Computed values

Within RPA@r²SCAN, Sc2NbVO8 in Amm2 is found to have a formation energy of -3.07 eV/atom.

Li2GaO2F in P-3m1 was studied in LAK, where its formation energy equals -2.60 eV/atom.

Hf2CuAg in P4mm was studied in r²SCAN, where its formation energy equals -0.11 eV/atom.

CuAl4GaO8 in R3m was studied in GGA-PBEsol, where its formation energy equals -2.49 eV/atom.

BaGa2TiO6 in R-3m was studied in r²SCAN, where its formation energy equals -2.71 eV/atom.

Within r²SCAN, PtAuSb in C2/m is found to have a formation energy of -0.18 eV/atom.

Within PET-OMat-S (machine-learned potential), Ti3Zn in P63/mmc is found to have a formation energy of -0.10 eV/atom.

Within HSE, HfTi2Li3 in P4/mmm is found to have a formation energy of 0.47 eV/atom.

BiCo3O8 in C2/m was studied in r²SCAN+U, where its formation energy equals -0.87 eV/atom.

Within r²SCAN+rVV10, BaMgS2 in Pnma is found to have a formation energy of -2.11 eV/atom.

MnNb4O12 in P1 was studied in r²SCAN+U, where its formation energy equals -2.74 eV/atom.

LiTiCoGe in F-43m was studied in r²SCAN, where its formation energy equals -0.51 eV/atom.

TiAu2 in P6/mmm was studied in SCAN+rVV10, where its formation energy equals -0.51 eV/atom.

MnFe5 in Cm was studied in r²SCAN, where its formation energy equals 0.15 eV/atom.

Within DFT-LDA, Ca2MgTe3 in P-3m1 is found to have a formation energy of -1.40 eV/atom.

UPtP2 in P4/nmm was studied in PET-OMat-S (machine-learned potential), where its formation energy equals -0.75 eV/atom.